First-principles data

Q: What does HSEsol give for BiAl(BO3)2 [#5]?
A: The magnetic moment is 0.00 μ_B/atom.

Q: What does r2SCAN give for TiNbSnN [#187]?
A: The unscreened Drude plasma frequency ħω_p is 5.15 eV, the lowest principal unscreened plasma frequency is 3.50 eV, the lowest plasmon excitation energy is 16.26 eV, the −Re(ε)/Im(ε) at a wavelength of 633 nm is 0.26, the solar absorptivity of the opaque material is 39 % and the visible light transmittance of a 10 nm film is 29 %.

Q: What does r2SCAN give for Y2GaAl5 [#38]?
A: The ρ_calc is 4.07 g cm⁻³, the formation energy with respect to competing phases is 8 meV/atom, the E_coh is 4.12 eV atom⁻¹ and the N(EF) is 0.31 per eV per atom.

Q: What does HSE06 give for Pb6IrO [P-31m]?
A: The V/N is 26.5 A^3/atom.

Q: What does r2SCAN with HSE06 band edges give for Zn vacancy in NaZnP [P4/nmm] (in the growth that favours it most)?
A: The formation energy E_f of the defect with charge 0 for a Fermi level at the top of the valence band is 1.90 eV, the formation energy E_f of the defect with charge -1 for a Fermi level at the top of the valence band is 1.94 eV and the formation energy E_f of the defect with charge -2 for a Fermi level at the top of the valence band is 2.09 eV.

Q: What does r2SCAN+rVV10 give for Ge3TeSe2 [#11]?
A: The density-of-states mass of conduction electrons is 0.49 m₀, the CB effective density of states at 300 K is 8.6e+18 cm⁻³, the CB1–CB2 separation is 0.31 eV, the effective mass of holes is 0.67 m₀, the hole density-of-states effective mass is 1.0 m₀ and the Nv at 300 K is 2.5e+19 cm⁻³.

Q: What does r2SCAN with HSE06 band edges give for a V_S center in BaAl4S7 [#31] (2a (0, 0.86, 0.52), allowed μi giving the lowest defect ΔHf) (remark: further charges may be stable)?
A: The formation energy with the Fermi level at midgap is 1.19 eV.

Task: estimate the r2SCAN result for Y3Pd4Ge4 [#71].
Answer: real part ε1 of the complex permittivity for 633 nm light -2.4 and dielectric loss factor ε″ at 633 nm wavelength 9.7